Simulation summary

We ran r2SCAN+U on In2AlVO6 (space group R3) (at 300 K) and found that its lattice thermal conductivity is 8.7 W/(m K), its isotopically pure lattice thermal conductivity is 8.7 W/(m K), its lattice thermal conductivity in 100 nm grains is 5.2 W/(m K), its lattice thermal diffusivity is 3.0 mm²/s, its isochoric heat capacity is 2.90 MJ/(m³ K) and its heat capacity weighted anharmonic linewidth percent of frequency is 1.9.

When Ni23P6 (space group Fm-3m) (double counting: fixed, bands: pbesol, kelvin: 600) is calculated with PBEsol+DMFT at 600 K with a fixed double counting, paramagnetic, the paramagnet's gap by DMFT is 0.0 eV, the mass enhancement by DMFT is 1.77, the electronic heat capacity coefficient γ by DMFT, per formula unit is 102.5 mJ/(mol K²), the paramagnet's largest lasting local moment along one axis by DMFT is 0.63 μB and the largest instantaneous local moment along one axis by DMFT is 1.06 μB.

We ran r²SCAN on the (11-21) surface plane of PrCuIn (space group P-62m) (terminated by half a plane of CuIn over 2 Cu and, on the other side, terminated by half a plane of CuIn over Pr) and found that its mean surface energy is 1.10 J/m² and its mean tensile surface stress averaged over directions is 1.0 N/m.

When BaSn3O4 (space group P-62c) is calculated with r²SCAN, the mean electron effective mass is 0.53 m_e.

We ran r²SCAN on CaInF3 (space group R3m) (at 300 K) and found that its frequency below which heat is carried (50%) is 38 cm-1 and its frequency below which heat is carried (90%) is 211 cm-1.

When Nd2RhCu (space group P21/m) is calculated with r²SCAN, the bulk modulus is 73 GPa.

We ran r²SCAN on Hf5Sn3S (space group P63/mcm) and found that its states at Fermi level with spin-orbit coupling is 0.32 per eV per atom.

When Co3SnB (space group Pm-3m) is calculated with r²SCAN, the interband ε2 (0.5 eV) is 21, the interband ε2 (0.75 eV) is 19, the interband ε2 (1 eV) is 11, the interband ε2 (1.25 eV) is 15, the interband ε2 (1.5 eV) is 19 and the interband ε2 (2 eV) is 17.

We ran r2SCAN+rVV10 on MgZnTeSe (space group R3m) and found that its formation energy is -0.97 eV/atom.

We ran r²SCAN on ScMnPd2 (space group Fm-3m) and found that its log moment slope with log volume is 0.28 and its hydrostatic bulk modulus is 128 GPa.

We ran r2SCAN+rVV10 on C4H4N4O8 (space group P-1) and found that its electron density of states mass is 13 m_e, its effective density of conduction states at 300 K is 1.2e+21 per cm³, its distance to the next conduction band is 0.00 eV, its hole mass is 14 m_e, its hole density of states mass is 14 m_e and its effective density of valence states at 300 K is 1.3e+21 per cm³.

When PdAu3Sn6 (space group P21/c) is calculated with PBEsol, the formation energy is -0.24 eV/atom.

When TiMoN2 (space group R-3m) is calculated with SCAN (remark: doubtful: it includes the strain energy of another functional's geometry), the formation energy is -1.09 eV/atom.

When Ba2ScBi2 (space group Ibam) is calculated with r2SCAN+rVV10, the shear modulus is 13.5 GPa, the Young's modulus is 35.4 GPa, the Poisson ratio is 0.32, the density is 6.14 g/cm³, the hydrostatic bulk modulus is 31.7 GPa and the universal anisotropy index is 0.63.

When Cr2Si (space group I4/mmm) is calculated with r²SCAN, the net magnetic moment is 0.00 μB/atom.

We ran r2SCAN+U on Ba8Mn8O21 (space group Pm) and found that its bulk modulus is 105 GPa.

When NaPbCuF6 (space group P312) is calculated with r2SCAN shifted to the HSE06 gap, the computed onset above band gap is 0.13 eV, the onset of direct absorption at 10 per μm is 2.48 eV, the direct absorption at 589 nm is 0.00 per μm and the efficiency of an ideal solar cell 0.5 μm thick by direct absorption is 12.6 %.

We ran PBEsol on FeNiSi2 (space group P4/mmm) and found that its bulk modulus is 210 GPa.

Experiment gives Al0.25Ga0.75N (alloy, amorphous) an optical gap of 4.1 eV (film, from transmission cutoff near 300 nm, UV-visible transmission). When Ga3AlN4 (space group Pm) is calculated with GW (G0W0 from r2SCAN), the computed band gap is 4.11 eV.

When La5Pt2 (space group C2/c) is calculated with r²SCAN, the net spin moment (with spin-orbit coupling) is 0.54 μB per formula unit.

When MnAu2Zn3 (space group Cmmm) is calculated with r²SCAN, the net magnetic moment is 0.00 μB/atom.

We ran r2SCAN+rVV10 on the (100) surface plane of TlAlI4 (space group P21/c) (terminated by 2 I over Tl, from the bulk band edges) and found that its surface electron affinity is 2.74 eV.

We ran r2SCAN+SOC on electron transport in K2CdPb (space group Cmcm) (remark: The undoped crystal's own electrons and holes change the coefficient by 10 μV/K or more up to 10¹⁸ per cm³ at 300 K, up to 10¹⁹ at 600 K and up to 10²⁰ at 900 K, and the second set's often at heavier doping and lower temperature too. Those values hang on the gap, and on giving electrons and holes the same relaxation time. r2SCAN usually makes a gap too narrow. HSE06 gives these bands a gap of 0.36 eV) and found that its highest power factor over relaxation time (300 K) is 9.4 ×10¹⁰ W/(m K² s), its highest power factor over relaxation time (600 K) is 26 ×10¹⁰ W/(m K² s) and its highest power factor over relaxation time (900 K) is 39 ×10¹⁰ W/(m K² s).

When CaYPt10 (space group Pmmm) is calculated with r²SCAN, the nearest neighbours (Pt–Pt) is 2.65 Å, the nearest neighbours (Y–Pt) is 3.06 Å and the nearest neighbours (Ca–Pt) is 3.09 Å.

We ran r²SCAN on Ta2Te (space group P4/nmm) and found that its superconducting gap is 2.0 meV, its gap spread is 42 %, its London penetration depth is 130 nm, its coherence length is 9.1 nm, its Sommerfeld coefficient with phonon enhancement is 16 mJ/(K² mol of formula units) and its states of both spins at Fermi level is 0.99 per eV per atom.

When a statistically disordered mixed crystal of CdxPd1−xSe (x = 0.75) (space group P63mc) is calculated with r2SCAN+rVV10 (remark: The cell didn't keep the structure that is given, since its atoms moved up to 1.1 Å from their sites and it was strained by 6%, so its values are those of a distorted form), the mixing energy is 78.0 meV/atom, the interaction parameter is 0.832 eV per shared site, the net spin moment is 0.00 μB/atom, the density is 6.11 g/cm³ and the volume above Vegard's law is -2.4 %.

When Ti(i) in alpha-Y2TiO5 is calculated with r2SCAN with HSE06 band edges (remark: further charges may be stable), the zero phonon line (electron capture at charge +4) is 2.64 eV, the relaxation energy (electron capture at charge +4) is 0.93 eV, the mean phonon energy (electron capture at charge +4) is 65 meV, the lower bound on the Huang Rhys factor (electron capture at charge +4) is 14.4, the classical barrier to nonradiative capture (electron capture at charge +4) is 0.78 eV and the emission peak if radiative (electron capture at charge +4) is 1.71 eV.

We ran r²SCAN on Ta2W2MoN5 (space group P3m1) (+1.6% uniaxial strain along [0001]) and found that its density of states within about 0.2 eV of the Fermi level is 0.424 states/eV per atom, its energy relative to the unstrained cell is 4.377 meV/atom and its uniaxial stress, positive in tension is 8.533 GPa.

When electron transport in Sr3Ta2O8 (space group C2/c) is calculated with r2SCAN+SOC, the Seebeck coefficient at 900 K (doping 1e+18 per cm³) is -781 μV/K, the Seebeck coefficient at 900 K (doping 1e+19 per cm³) is -582 μV/K, the Seebeck coefficient at 900 K (doping 1e+20 per cm³) is -384 μV/K and the Seebeck coefficient at 900 K (doping 1e+21 per cm³) is -186 μV/K.

When FeHfF6 (space group Immm) is calculated with r2SCAN+U, the energy above hull is 17 meV/atom, the density is 4.30 g/cm³ and the formation energy with spin-orbit coupling is -3.490 eV/atom.

When glassy Ta0.92Zr0.08O2.46 is calculated with r2SCAN+rVV10 (remark: a learned potential made the glass), the Cahill-Pohl minimum thermal conductivity at 300 K is 0.77 W/(m K), the Cahill-Pohl minimum thermal conductivity at high temperature is 0.82 W/(m K), the longitudinal speed of sound is 4.08 km/s and the transverse speed of sound is 2.24 km/s.

When VFe4Rh (space group F-43m) is calculated with r²SCAN, the unscreened plasma energy of free electrons is 3.29 eV, the lowest plasmon is 9.49 eV, the plasmonic quality −ε1/ε2 at 633 nm is 0.05, the sunlight absorbed by an opaque piece is 38 %, the daylight through a 10 nm film is 17 % and the mean interband ε2 from 800 to 2500 nm is 51.